Simulation summary

lithium nickel uranium oxide (Li3NiUO5) (Cm) | DFT-r2SCAN | cell volume: 201.8 Å³ | number of atoms in the cell: 20
intermetallic AlCu (P-6m2) | DFT-PBEsol | cell volume (2 atoms): 26.46 Å³ | volume per atom: 13.23 Å³
aluminum boride (Al2B) (P-3m1) | HSE06+D3(BJ) | cell volume (3 atoms): 40.41 Å³ | volume per atom: 13.47 Å³
AlB2-type ZrB2 | SCAN | cell volume: 30.61 Å³ | number of atoms in the cell: 3
cubic perovskite KMnCl3 | DFT-HSE06 | cell volume (5 atoms): 128.0 Å³
intermetallic Mn3Cr5Co (Imm2) | DFT-PBEsol | cell volume: 195.5 Å³ | number of formula units Z: 2
intermetallic BaZnCdGa2 (Imm2) | DFT (LDA) | cell volume: 218.5 Å³ | number of formula units Z: 2
Si2CGe (P-4m2) | GFN1-xTB (tight binding) | cell volume (Z = 1): 65.23 Å³